Calculated properties

With r²SCAN, we obtain for Ba2Cu2Al3 (C2/m) a mean Bader effective charge Q<sub>B</sub> of Ba of 1.01 e, a mean Bader effective charge Q<sub>B</sub> of Cu of -1.57 e and a mean Bader effective charge Q<sub>B</sub> of Al of 0.37 e.

With r²SCAN, we obtain for Al<sub>4</sub>Ge<sub>2</sub>La<sub>3</sub> (C2/m) a mean Bader effective charge Q<sub>B</sub> of La of 1.35 e and a mean Bader effective charge Q<sub>B</sub> of Ge of -2.25 e.

Calculations on B<sub>2</sub>Ba<sub>2</sub>PbS<sub>6</sub> (C2/m) with r2SCAN+rVV10 yield a mean Bader effective charge Q<sub>B</sub> of Ba of 1.54 e, a mean Bader effective charge Q<sub>B</sub> of Pb of 1.11 e, a mean Bader effective charge Q<sub>B</sub> of B of 1.77 e and a mean Bader effective charge Q<sub>B</sub> of S of -1.29 e.

Calculations on Au<sub>2</sub>Ba<sub>6</sub>OPt (P2<sub>1</sub>/c) with r²SCAN yield a mean Bader effective charge Q<sub>B</sub> of Ba of 1.10 e, a mean Bader effective charge Q<sub>B</sub> of Pt of -1.67 e, a mean Bader effective charge Q<sub>B</sub> of Au of -1.72 e and a mean Bader effective charge Q<sub>B</sub> of O of -1.50 e.

With r²SCAN, we obtain for Ba<sub>2</sub>Cu<sub>4</sub>LaO<sub>8</sub> (Cmmm) a mean Bader effective charge Q<sub>B</sub> of Ba of 1.57 e, a mean Bader effective charge Q<sub>B</sub> of La of 2.11 e, a mean Bader effective charge Q<sub>B</sub> of Cu of 1.10 e and a mean Bader effective charge Q<sub>B</sub> of O of -1.21 e.

With r2SCAN+rVV10, we obtain for Cs<sub>5</sub>F<sub>2</sub>NbO<sub>4</sub> (Amm2) a mean Bader effective charge Q<sub>B</sub> of Cs of 0.86 e, a mean Bader effective charge Q<sub>B</sub> of Nb of 2.60 e, a mean Bader effective charge Q<sub>B</sub> of O of -1.28 e and a mean Bader effective charge Q<sub>B</sub> of F of -0.88 e.

Calculations on N<sub>2</sub>Sr (P4<sub>2</sub>/mnm) with r²SCAN yield a mean Bader effective charge Q<sub>B</sub> of Sr of 1.54 e and a mean Bader effective charge Q<sub>B</sub> of N of -0.77 e.

With r²SCAN, we obtain for BaHfGe2O7 (C2) a mean Bader effective charge Q<sub>B</sub> of Ba of 1.63 e, a mean Bader effective charge Q<sub>B</sub> of Hf of 2.78 e, a mean Bader effective charge Q<sub>B</sub> of Ge of 2.48 e and a mean Bader effective charge Q<sub>B</sub> of O of -1.34 e.

Calculations on GeNi<sub>6</sub>Zr<sub>2</sub> (P-3m1) with r²SCAN yield a mean Bader effective charge Q<sub>B</sub> of Zr of 1.67 e, a mean Bader effective charge Q<sub>B</sub> of Ni of -0.51 e and a mean Bader effective charge Q<sub>B</sub> of Ge of -0.26 e.

With r²SCAN, we obtain for AlYZn<sub>17</sub> (R3m) a mean Bader effective charge Q<sub>B</sub> of Y of 1.58 e, a mean Bader effective charge Q<sub>B</sub> of Zn of -0.12 e and a mean Bader effective charge Q<sub>B</sub> of Al of 0.53 e.

Calculations on C13H20O2 (Cc) with r2SCAN+rVV10 yield a mean Bader effective charge Q<sub>B</sub> of C of 0.10 e, a mean Bader effective charge Q<sub>B</sub> of H of 0.05 e and a mean Bader effective charge Q<sub>B</sub> of O of -1.14 e.

Calculations on C<sub>8</sub>H<sub>6</sub>ClN<sub>2</sub>S<sub>2</sub> (P2<sub>1</sub>) with r2SCAN+rVV10 yield a mean Bader effective charge Q<sub>B</sub> of C of 0.14 e, a mean Bader effective charge Q<sub>B</sub> of H of 0.06 e, a mean Bader effective charge Q<sub>B</sub> of N of -1.35 e, a mean Bader effective charge Q<sub>B</sub> of S of 0.71 e and a mean Bader effective charge Q<sub>B</sub> of Cl of -0.25 e.

Calculations on Br<sub>2</sub>Cl<sub>6</sub>Hg<sub>2</sub>PdRb<sub>2</sub> (C2/m) with r2SCAN+rVV10 yield a mean Bader effective charge Q<sub>B</sub> of Rb of 0.87 e, a mean Bader effective charge Q<sub>B</sub> of Hg of 0.82 e, a mean Bader effective charge Q<sub>B</sub> of Pd of 0.65 e, a mean Bader effective charge Q<sub>B</sub> of Br of -0.40 e and a mean Bader effective charge Q<sub>B</sub> of Cl of -0.54 e.

Calculations on Cl<sub>3</sub>F<sub>4</sub>Pb (P-1) with r2SCAN+rVV10 yield a mean Bader effective charge Q<sub>B</sub> of Pb of 2.48 e, a mean Bader effective charge Q<sub>B</sub> of Cl of 0.03 e and a mean Bader effective charge Q<sub>B</sub> of F of -0.64 e.

Calculations on ordered Hf<sub>0.125</sub>Zr<sub>0.75</sub>Ti<sub>0.125</sub> (Amm2) with r²SCAN yield a mean Bader effective charge Q<sub>B</sub> of Hf of -0.69 e, a mean Bader effective charge Q<sub>B</sub> of Zr of 0.06 e and a mean Bader effective charge Q<sub>B</sub> of Ti of 0.32 e.

With r2SCAN+U+rVV10, we obtain for CsHg2MnBr8 (P-1) a mean Bader effective charge Q<sub>B</sub> of Cs of 0.86 e, a mean Bader effective charge Q<sub>B</sub> of Hg of 0.72 e, a mean Bader effective charge Q<sub>B</sub> of Mn of 1.42 e and a mean Bader effective charge Q<sub>B</sub> of Br of -0.47 e.